Compound; Theory; Remark; p-type Schottky barrier height [eV]
MgIn/aluminum nitride (000-1) interface; r2SCAN with HSE06 band edges; this method failed its lab check; 4.28